Calculations on KVO2(SeO4)·H2O in P21/c with hybrid DFT (HSE06) yield a calculated Eg of 4.65 eV.

Calculations on In4AlP3SbAs in Cm with hybrid DFT (HSE06) yield a calculated Eg of 0.82 eV.

Calculations on ZnInON in Pmc21 with DFT (r2SCAN) yield a calculated Eg of 0.20 eV.

With hybrid DFT (HSE06), we obtain for Li3BiBr6 in C2 a calculated Eg of 4.08 eV.

Calculations on PaOSeI in R3m with hybrid DFT (HSE06) yield a calculated Eg of 1.58 eV.

Calculations on LiZn2InSe4 in I-42m with hybrid DFT (HSE06) yield a calculated Eg of 2.50 eV.

Calculations on Pb16CrZr15O48 in P1 with hybrid DFT (HSE06) yield a calculated Eg of 2.24 eV.

With rev-vdW-DF2, we obtain for GeS2 in P21/c (constrained to the SiS2 lattice) a calculated Eg of 1.80 eV. In experiments on unstrained GeS2 (amorphous), the optical gap is 3.07 eV.

With hybrid DFT (HSE06), we obtain for Ge3PO4F3 in R3 a calculated Eg of 5.53 eV.

With hybrid DFT (HSE06), we obtain for C10H9N3O2S in P-1 a calculated Eg of 3.88 eV.

Calculations on Ba2CrSbO6 in Fm-3m with hybrid DFT (HSE06) yield a calculated Eg of 2.93 eV.

With r2SCAN+rVV10, we obtain for Ta4AuC2As in P-6m2 a calculated Eg of 0.00 eV.

With PBEsol+DMFT, we obtain for NbGeAs in I4mm a calculated Eg of 0.00 eV.

With hybrid DFT (HSE06), we obtain for Mg3HgS3Se in Amm2 (on the lattice of Cd3HgS3Se) a calculated Eg of 2.23 eV.

Calculations on LuTl2InCl6 in R3 (constrained to the ScTl2InCl6 lattice) with DD-PBE0 yield a calculated Eg of 4.76 eV.

With hybrid DFT (HSE06), we obtain for Ag2NiMnO4 in P2/m a calculated Eg of 1.44 eV.